Calculated properties

## Ba$_3$InTe$_2$O$_9$ (P$\bar{3}$m1, trigonal)
r²SCAN results
In-site V$_{zz}$: 2.21 ×10²¹ V/m²
quadrupole asymmetry parameter for indium: 0.00
absolute value of the nuclear quadrupole coupling constant of indium: 41.3 MHz
highest nuclear quadrupole resonance frequency of indium: 6.89 MHz
Te-site V$_{zz}$: -3.31 ×10²¹ V/m²
quadrupole asymmetry parameter for tellurium: 0.00

## CaCoP (P213)
r²SCAN results
Ca-site V$_{zz}$: -0.25 ×10²¹ V/m²
quadrupole asymmetry parameter for calcium: 0.00
absolute value of the nuclear quadrupole coupling constant of calcium: 0.245 MHz
highest nuclear quadrupole resonance frequency of calcium: 0.052 MHz
Co-site V$_{zz}$: -0.62 ×10²¹ V/m²
quadrupole asymmetry parameter for cobalt: 0.00

## ScTi$_2$In (Ama2, orthorhombic)
r²SCAN results
Sc-site V$_{zz}$: -0.98 ×10²¹ V/m²
quadrupole asymmetry parameter for scandium: 0.45
absolute value of the nuclear quadrupole coupling constant of scandium: 5.23 MHz
highest nuclear quadrupole resonance frequency of scandium: 1.10 MHz
In-site V$_{zz}$: 0.37 ×10²¹ V/m²
quadrupole asymmetry parameter for indium: 0.17

## RbCuUTe$_3$ (Cmcm, orthorhombic)
r2SCAN+rVV10 results
Rb-site V$_{zz}$: -0.98 ×10²¹ V/m²
quadrupole asymmetry parameter for rubidium: 0.41
absolute value of the nuclear quadrupole coupling constant of rubidium: 3.16 MHz
highest nuclear quadrupole resonance frequency of rubidium: 1.62 MHz
Cu-site V$_{zz}$: -0.45 ×10²¹ V/m²
quadrupole asymmetry parameter for copper: 0.03

## KPuO4 (C2/c)
r2SCAN+U results
K-site V$_{zz}$: 1.42 ×10²¹ V/m²
quadrupole asymmetry parameter for potassium: 0.93
absolute value of the nuclear quadrupole coupling constant of potassium: 2.07 MHz
highest nuclear quadrupole resonance frequency of potassium: 1.18 MHz

## Mg$_3$AgAu$_6$ (P2$_1$/m, monoclinic)
r²SCAN results
Ag-site V$_{zz}$: 3.44 ×10²¹ V/m²
quadrupole asymmetry parameter for silver: 0.19

## BaAgGa (P213)
r²SCAN results
Ba-site V$_{zz}$: -2.89 ×10²¹ V/m²
quadrupole asymmetry parameter for barium: 0.00
absolute value of the nuclear quadrupole coupling constant of barium: 16.5 MHz
highest nuclear quadrupole resonance frequency of barium: 8.25 MHz
Ag-site V$_{zz}$: 13.8 ×10²¹ V/m²
quadrupole asymmetry parameter for silver: 0.00

## Ba$_3$Sn$_4$Ge$_2$ (C2/m, monoclinic)
r²SCAN results
Ge-site V$_{zz}$: -4.72 ×10²¹ V/m²
quadrupole asymmetry parameter for germanium: 0.42
absolute value of the nuclear quadrupole coupling constant of germanium: 22.4 MHz
highest nuclear quadrupole resonance frequency of germanium: 3.67 MHz